Calculated properties

When Y₁₀RhCd₃ (#194) is calculated with r2SCAN, the formation energy relative to the convex hull is 0.0 meV atom⁻¹, the energy of cohesion is 3.91 eV/atom, the electronic density of states at the Fermi level N(E_F) is 0.82 per eV per atom, the γ_bare is 27.0 mJ/(mol K²) and the ρ is 5.53 g/cm^3.
When V₄GaGe (#123) is calculated with r2SCAN, the formation energy relative to the convex hull is 54 meV atom⁻¹, the energy of cohesion is 4.54 eV/atom, the electronic density of states at the Fermi level N(E_F) is 0.79 per eV per atom, the γ_bare is 11.16 mJ/(mol K²) and the ρ is 6.91 g/cm^3.
We ran r2SCAN on PdNb₃S₆ (#182) and found that its formation energy relative to the convex hull is 5 meV atom⁻¹, its energy of cohesion is 5.25 eV/atom, its electronic density of states at the Fermi level N(E_F) is 0.71 per eV per atom, its γ_bare is 16.8 mJ/(mol K²) and its ρ is 5.28 g/cm^3.
We ran r2SCAN on BaNi2Zn (R-3m) and found that its formation energy relative to the convex hull is 0.0 meV atom⁻¹, its energy of cohesion is 3.35 eV/atom, its electronic density of states at the Fermi level N(E_F) is 0.64 per eV per atom, its γ_bare is 6.00 mJ/(mol K²) and its ρ is 6.44 g/cm^3.